Task: estimate the r²SCAN result for MnMoO₄ (manganese molybdate) (space group I4₁/a).
Answer: magnetic moment 0.00 μB per atom

Q: What does r²SCAN give for LiLuCr₂O₈ (space group I4̄)?
A: The magnetic moment is 0.00 μB per atom.

Q: What does r²SCAN give for Ca(BH₄)₂ (calcium borohydride) (space group C2)?
A: The magnetic moment is 0.00 μB per atom.

Task: estimate the r²SCAN result for Cd(HCO₂)(OH) (space group Pmn2₁).
Answer: magnetic moment 0.00 μB per atom

Q: What does r²SCAN give for NaBC (space group P6₃/mmc)?
A: The magnetic moment is 0.00 μB per atom.

Task: estimate the r²SCAN result for Tl2Cd2Te3 (space group Pnnm).
Answer: magnetic moment 0.00 μB per atom

Task: estimate the r²SCAN result for CuGa5Ti2O12 (space group Pbam).
Answer: magnetic moment 0.00 μB per atom

Task: estimate the GGA-PBE result for Rb₂KNaTe₄ (space group P6̄m2).
Answer: magnetic moment 0.00 μB per atom

Q: What does GGA-PBE give for LaAuCd (space group P6̄2m)?
A: The magnetic moment is 0.00 μB per atom.

Task: estimate the GGA-PBE result for Li₁₅Ga₄ (space group R3̄m).
Answer: magnetic moment 0.00 μB per atom

Task: estimate the LDA result for LuZn (space group Pm3̄m).
Answer: magnetic moment 0.00 μB per atom

Task: estimate the r2SCAN+rVV10 result for RbBiFe₂O₅ (space group Cmc2₁).
Answer: magnetic moment 0.00 μB per atom

Q: What does rev-vdW-DF2 give for TlSnClF₂ (space group Amm2)?
A: The magnetic moment is 0.00 μB per atom.

Task: estimate the r²SCAN result for Bi4MgNb2O12 (space group I4/mmm).
Answer: magnetic moment 0.00 μB per atom

Q: What does r²SCAN give for SmAu4Al8 (space group I4/mmm) (remark: 4f moments left out)?
A: The magnetic moment is 0.00 μB per atom.

Task: estimate the r²SCAN result for Ba₂CuZn (space group R3m).
Answer: magnetic moment 0.00 μB per atom

Q: What does r²SCAN give for Rb₂NaAsF₆ (space group Fm3̄m)?
A: The magnetic moment is 0.00 μB per atom.

Task: estimate the r²SCAN result for NbVB₄ (space group Immm).
Answer: magnetic moment 0.00 μB per atom

Task: estimate the r2SCAN+rVV10 result for ReSeS (rhenium sulfide selenide) (space group F4̄3m).
Answer: magnetic moment 0.00 μB per atom

Task: estimate the r²SCAN result for Ag₂In (space group Cmcm).
Answer: magnetic moment 0.00 μB per atom

Q: What does r2SCAN+U give for FeV₂SbO₈ (space group Cmmm)?
A: The magnetic moment is 0.00 μB per atom.

Task: estimate the r²SCAN result for CsRbHfCl₆ (space group P3m1).
Answer: magnetic moment 0.00 μB per atom

Task: estimate the r2SCANh result for zinc-blende magnesium selenide.
Answer: magnetic moment 0.00 μB per atom

Task: estimate the r2SCAN+rVV10 result for Hg₂Mo₃Te₃ (space group Cmcm).
Answer: magnetic moment 0.00 μB per atom

Q: What does r²SCAN give for Cu₃TaTeSe₃ (space group R3m)?
A: The magnetic moment is 0.00 μB per atom.

Q: What does r²SCAN give for K₃Cu₃As₂ (space group R3̄m)?
A: The magnetic moment is 0.00 μB per atom.

Q: What does r²SCAN give for LaI5 (space group I4122)?
A: The magnetic moment is 0.00 μB per atom.

Q: What does HSE give for Na3LuCl6 (space group P21/c)?
A: The magnetic moment is 0.00 μB per atom.

Q: What does r²SCAN give for SrN (strontium mononitride) (space group C2/m)?
A: The magnetic moment is 0.00 μB per atom.

Q: What does r²SCAN give for MgIn (space group P4/mmm)?
A: The magnetic moment is 0.00 μB per atom.

Task: estimate the r²SCAN result for Ta₃MoNi₄Si₄ (space group Pm).
Answer: magnetic moment 0.00 μB per atom

Q: What does r²SCAN give for NaFeS₂ (space group P2₁/c)?
A: The magnetic moment is 0.00 μB per atom.